Simulation summary

K2CuUCl8 (space group P2/m) | r2SCAN+U shifted to the HSE06 gap | calculated offset of the absorption onset above the band gap 0.01 eV | E_onset (direct absorption, α = 10/μm) 1.19 eV
Ca₁₂Al₁₄O₃₃ (space group I4̄), holes in the valence band | HSE06+SOC (remark: The holes are so heavy that they may hop rather than move in bands, which the calculation assumes) | Seebeck coefficient at 300 K and a carrier concentration of 1e+18 cm⁻³ 725 μV/K | Seebeck coefficient at 300 K and a carrier concentration of 1e+19 cm⁻³ 526 μV/K | Seebeck coefficient at 300 K and a carrier concentration of 1e+20 cm⁻³ 327 μV/K